DFT results

cubic SrPo [Fm-3m, No. 225] by r2SCAN with spin–orbit coupling => intrinsic Seebeck coefficient at 600 K -129 μV K⁻¹, intrinsic Seebeck coefficient at 900 K -124 μV K⁻¹
orthorhombic BiSbS3 [Pnma, No. 62] by r2SCAN with spin–orbit coupling (remark: The undoped crystal's own electrons and holes change the coefficient by 10 μV/K or more up to 10¹⁸ per cm³ at 900 K, and the second set's often at heavier doping and lower temperature too. Those values hang on the gap, and on giving electrons and holes the same relaxation time. r2SCAN usually makes a gap too narrow. HSE06 gives these bands a gap of 1.39 eV) => intrinsic Seebeck coefficient at 600 K -515 μV K⁻¹, intrinsic Seebeck coefficient at 900 K -341 μV K⁻¹
orthorhombic Au2O3 [Fdd2, No. 43] by r2SCAN with spin–orbit coupling (remark: The undoped crystal's own electrons and holes change the coefficient by 10 μV/K or more up to 10¹⁸ per cm³ at 900 K, and the second set's often at heavier doping and lower temperature too. Those values hang on the gap, and on giving electrons and holes the same relaxation time. r2SCAN usually makes a gap too narrow. HSE06 gives these bands a gap of 2.47 eV) => thermoelectric power of the undoped crystal parallel to the a axis at 900 K -501 μV K⁻¹, intrinsic Seebeck coefficient along the b axis at 900 K -311 μV K⁻¹, intrinsic Seebeck coefficient along the c axis at 900 K -585 μV K⁻¹
tetragonal Sr2Ca2As2O [I4/mmm, No. 139] by HSE06 with spin–orbit coupling => intrinsic Seebeck coefficient at 900 K -388 μV K⁻¹
hexagonal CaZnPb [P6_3mc, No. 186] by HSE06 with spin–orbit coupling => thermoelectric power of the undoped crystal parallel to the a axis at room temperature -28 μV K⁻¹, thermoelectric power of the undoped crystal parallel to the a axis at 600 K -52 μV K⁻¹, thermoelectric power of the undoped crystal parallel to the a axis at 900 K -69 μV K⁻¹, intrinsic Seebeck coefficient along the c axis at room temperature 2 μV K⁻¹, intrinsic Seebeck coefficient along the c axis at 600 K 3 μV K⁻¹, intrinsic Seebeck coefficient along the c axis at 900 K 4 μV K⁻¹
rhombohedral Al6Ge5 [R-3c, No. 167] by r2SCAN with spin–orbit coupling (remark: The undoped crystal's own electrons and holes change the coefficient by 10 μV/K or more up to 10¹⁸ per cm³ at 600 K and up to 10¹⁹ at 900 K, and the second set's often at heavier doping and lower temperature too. Those values, of which some even have their sign reversed, hang on the gap, and on giving electrons and holes the same relaxation time. r2SCAN usually makes a gap too narrow. HSE06 gives these bands a gap of 0.78 eV) => intrinsic Seebeck coefficient at room temperature -274 μV K⁻¹, intrinsic Seebeck coefficient at 600 K -187 μV K⁻¹, intrinsic Seebeck coefficient at 900 K -117 μV K⁻¹
trigonal CaBe2As2 [P-3m1, No. 164] by r2SCAN with spin–orbit coupling (remark: The undoped crystal's own electrons and holes change the coefficient by 10 μV/K or more up to 10¹⁸ per cm³ at 900 K, and the second set's often at heavier doping and lower temperature too. Those values hang on the gap, and on giving electrons and holes the same relaxation time. r2SCAN usually makes a gap too narrow. HSE06 gives these bands a gap of 1.14 eV) => intrinsic Seebeck coefficient at 600 K -1 μV K⁻¹, intrinsic Seebeck coefficient at 900 K -34 μV K⁻¹
La4O4Se3 [Amm2] by r2SCAN with spin–orbit coupling => intrinsic Seebeck coefficient at 900 K -289 μV K⁻¹
monoclinic Ag2IF·H2O [P2_1, No. 4] by r2SCAN with spin–orbit coupling => intrinsic Seebeck coefficient at 900 K -599 μV K⁻¹
NaCdSb [Pnma] by HSE06 with spin–orbit coupling => thermoelectric power of the undoped crystal parallel to the a axis at room temperature 704 μV K⁻¹, thermoelectric power of the undoped crystal parallel to the a axis at 600 K 337 μV K⁻¹, thermoelectric power of the undoped crystal parallel to the a axis at 900 K 206 μV K⁻¹, intrinsic Seebeck coefficient along the b axis at room temperature -594 μV K⁻¹, intrinsic Seebeck coefficient along the b axis at 600 K -371 μV K⁻¹, intrinsic Seebeck coefficient along the b axis at 900 K -271 μV K⁻¹
orthorhombic BaCu2P4 [Fddd, No. 70] by r2SCAN with spin–orbit coupling (remark: The undoped crystal's own electrons and holes change the coefficient by 10 μV/K or more up to 10²¹ per cm³ at 300 K, up to 10²¹ at 600 K and up to 10²¹ at 900 K, and the second set's often at heavier doping and lower temperature too. Those values, of which some even have their sign reversed, hang on the overlap, and on giving electrons and holes the same relaxation time. r2SCAN can close a real gap. HSE06 gives these bands no gap) => thermoelectric power of the undoped crystal parallel to the a axis at room temperature 2 μV K⁻¹, thermoelectric power of the undoped crystal parallel to the a axis at 600 K 8 μV K⁻¹, thermoelectric power of the undoped crystal parallel to the a axis at 900 K 8 μV K⁻¹, intrinsic Seebeck coefficient along the b axis at room temperature -2 μV K⁻¹, intrinsic Seebeck coefficient along the b axis at 600 K 4 μV K⁻¹, intrinsic Seebeck coefficient along the b axis at 900 K 12 μV K⁻¹
monoclinic Cu2In2Se3S [C2, No. 5] by r2SCAN with spin–orbit coupling (remark: The undoped crystal's own electrons and holes change the coefficient by 10 μV/K or more up to 10¹⁸ per cm³ at 300 K, up to 10¹⁹ at 600 K and up to 10²⁰ at 900 K, and the second set's often at heavier doping and lower temperature too. Those values, of which some even have their sign reversed, hang on the gap, and on giving electrons and holes the same relaxation time. r2SCAN usually makes a gap too narrow. HSE06 gives these bands a gap of 0.85 eV) => thermoelectric power of the undoped crystal along its lowest-resistivity direction at room temperature -186 μV K⁻¹, thermoelectric power of the undoped crystal along its lowest-resistivity direction at 600 K -105 μV K⁻¹, thermoelectric power of the undoped crystal along its lowest-resistivity direction at 900 K -82 μV K⁻¹, undoped Seebeck coefficient along the second-best conducting direction at room temperature -185 μV K⁻¹, undoped Seebeck coefficient along the second-best conducting direction at 600 K -104 μV K⁻¹, undoped Seebeck coefficient along the second-best conducting direction at 900 K -80 μV K⁻¹